Calculations on CuHgPO4 [C2/m] with r2SCAN yield a largest on-site spin moment (sphere-integrated) of 0.68 μB.

With HSE06, we obtain for PbLaO [P4/nmm] a computed band gap of 0.00 eV.

Calculations on CaLaAl [R-3m] with r2SCAN yield an ε2^inter(3 eV) of 10 and an ε2^inter(5 eV) of 3.8.

With r2SCAN+rVV10, we obtain for SnMoO3 [P21/c] a volume of 14.2 Å^3/atom.

With r2SCAN, we obtain for Sr2CePuO6 [P21/c] a local magnetic moment on Ce of 0.06 μB and a local magnetic moment on Pu of 3.52 μB.

With r2SCAN, we obtain for Tl2PuO4 [C2/m] a first-neighbor distance r(Pu–O) of 1.84 Å and a first-neighbor distance r(Tl–O) of 2.88 Å.

With r2SCAN, we obtain for K2Te2O5 [P21/c] a m*_DOS (electrons) of 2.5 mₑ, a conduction-band effective DOS at 300 K of 9.8e+19 per cm³, a splitting between the lowest and second-lowest conduction bands of 0.00 eV, a hole effective mass mp* of 2.5 mₑ, a m*_DOS,h of 3.8 mₑ and a valence-band effective DOS at 300 K of 1.9e+20 per cm³.

With r2SCAN+rVV10, we obtain for Hg2InCl [Cmcm] (remark: has imaginary modes) a lowest phonon frequency ω_min (imaginary shown as negative) of -35 cm⁻¹ and a high-frequency edge of the phonon DOS of 144 cm⁻¹.

With r2SCAN+rVV10 shifted to the HSE06 gap, we obtain for K2Bi2PaS6 [C2/m] a computed E_onset − Eg of 0.19 eV, an E_onset (direct absorption, α = 10/μm) of 4.41 eV, an α at 589 nm (direct transitions only) of 0.00 per μm and a limiting efficiency of a 0.5-micrometre-thick solar cell based on the direct absorption spectrum of 12.3 %.

Calculations on CaMoF6 [R-3] with r2SCAN+U yield a basal-plane hole effective mass of 27 mₑ and a c-axis hole effective mass of 13 mₑ.

Calculations on GdI2Br [C2/m] with r2SCAN+rVV10 shifted to the HSE06 gap yield an E_onset (direct absorption, α = 1/μm) of 3.87 eV, a computed E_onset − Eg of 0.23 eV, an E_onset (direct absorption, α = 10/μm) of 4.71 eV, an α at 589 nm (direct transitions only) of 0.00 per μm and a limiting efficiency of a 0.5-micrometre-thick solar cell based on the direct absorption spectrum of 0.2 %.

Calculations on Sr2ScPt7P3 [I-4m2] with r2SCAN yield a bulk elastic modulus of 153 GPa.

With r2SCAN+rVV10, we obtain for C16H21NOTi [P-1] a volume of 8.7 Å^3/atom.

Calculations on the (0001) surface of SiP2O7 [P63/m] (ending in half a plane of Si over 3 O) with r2SCAN yield an outward relaxation of surface Si atoms relative to the slab center of -1.95 Å.

With r2SCAN-L, we obtain for RbScO2 [P4/nmm] a formation enthalpy of -2.85 eV/atom.

When AgAlSe2 (chalcopyrite, I-42d) is measured, the density is 5.07 g/cm³ (X-ray). With r2SCAN+rVV10, we obtain for AgAlSe2 [P-4m2] an E_hull of 36 meV atom⁻¹, an E_coh of 3.76 eV/atom and a mass per unit volume of 5.01 g/cm³.

Calculations on Rb2Y2ZrSe6 [C2/m] with r2SCAN+rVV10 shifted to the HSE06 gap yield a computed E_onset − Eg of 0.63 eV, an E_onset (direct absorption, α = 10/μm) of 2.97 eV, an α at 589 nm (direct transitions only) of 0.00 per μm and a limiting efficiency of a 0.5-micrometre-thick solar cell based on the direct absorption spectrum of 5.0 %.

Calculations on the (101) surface of Al2MoO6 [P42/mnm] (ending in O over Al, O, O and Mo) with r2SCAN yield a computed surface electronic gap of 1.22 eV.

Calculations on the interface of Zn0.75Mg0.25S0.3125Te0.6875 with InGaAs (In content 37.5%), (110) orientation, at the in-plane lattice constant of InP with HSE06 + SOC (remark: this method failed a lab check: barrier for electrons) yield a conduction-band offset (In0.375Ga0.625As minus Zn0.75Mg0.25S0.3125Te0.6875) of -0.961 eV.

With PBEsol, at the ground state's structure, we obtain for Gd3Si6N11 [P4bm] an estimated energy separation from the Ce³⁺ 5d state to the conduction band minimum of 0.67 eV.

Calculations on the Ca-terminated CaTiO3(010)/NiAl(110) interface with r2SCAN+rVV10 yield an interfacial distance of 2.44 Å.

With r2SCAN, we obtain for CrFe2Zn [Cmmm] a color coordinate L* of 80, an a* of -1, a CIELAB b* of 1 and a C* of 2.

Calculations on DyP5 [P21/m] with r2SCAN yield a ratio of bulk modulus to shear modulus of 1.52, a compressional wave velocity of 5.57 km s⁻¹, a transverse acoustic velocity of 3.30 km s⁻¹, an average sound velocity of 3.65 km s⁻¹, a ΘD of 398 K and a theoretical minimum κL of 0.91 W/mK.

Calculations on Hf2TiNi2 [P4/mbm] with r2SCAN yield a resistivity × MFP, worst axis of 23.6 ×10⁻¹⁶ Ω m².

Calculations on Y6C2Bi3 [I4/mmm] with r2SCAN+rVV10 yield a plasma frequency ωp of 1.95 eV, an rms Fermi velocity ⟨v_F²⟩^(1/2) of 3.46 ×10⁵ m/s, a ρ0λ product of 47.2 ×10⁻¹⁶ Ω m², a min. plasma freq. of 0.82 eV, a largest intraband plasma frequency of 2.32 eV and a resistivity scaling figure of merit ρλ for the best axis of 33.9 ×10⁻¹⁶ Ω m².

With HSE06, we obtain for La on the Ca site in Sr3CaO4 [Cmmm] a (+/0) donor level above the valence band of 4.79 eV and a (+/0) donor level below the conduction band of 0.02 eV.

With PET-OMat-S (machine-learned potential), we obtain for Rh4AuMg3 [P4/mmm] (remark: without LO-TO splitting) an ω_max(Γ) of 316 cm⁻¹.

With r2SCAN+rVV10, we obtain for a LaScO3(001) [Pnma]/PbS(110) [Fm-3m] stack a W_sep of 1.08 J m⁻², a shortest interfacial contact distance of 2.29 Å and an interface dipole Δ of -0.426 eV.

Calculations on Mg5RhAu6 [Immm] with r2SCAN yield a real dielectric function ε1(633 nm) of -14 and an ε2 at 633 nm of 20.

With r2SCAN, we obtain for Sr2CoScAsO3 [P4/nmm] (remark: has imaginary modes; without LO-TO splitting) an ω_max(Γ) of 653 cm⁻¹.

Calculations on ScRuGa [P-62m] with r2SCAN yield a resistivity × MFP, worst axis of 20.4 ×10⁻¹⁶ Ω m².

Calculations on V(AsO3)(O2) [Cc] with r2SCAN yield a computed band gap of 1.75 eV.